DFT results

compound; space group; functional; B0 [GPa]
triclinic C20H24N2; P-1; r2SCAN+rVV10; 10